DFT results

NiLi$_{7}$ (Fm$\bar{3}$m) | PET-OMat-S (machine-learned potential) | lowest zone-centre optic mode frequency (negative when imaginary): 94.60 cm^-1
Cs2PtH4 (I4/mmm) | DFT (PBEsol) | lowest zone-centre optic mode frequency (negative when imaginary): 34.10 cm^-1 | average electronic part of the relative permittivity: 3.029 | orientationally averaged refractive index in the long-wavelength limit: 1.740 | refractive index difference n$_{e}$ − n$_{o}$: -0.034
PbRhF$_{6}$ (R$\bar{3}$) | r2SCAN meta-GGA | lowest zone-centre optic mode frequency (negative when imaginary): -94.64 cm^-1
TiIr$_{7}$ (Fm$\bar{3}$m) | DFT (PBEsol) | lowest zone-centre optic mode frequency (negative when imaginary): 104.1 cm^-1 | EPC constant λ: 0.295 | mean free path of electrons at room temperature: 9.804 nm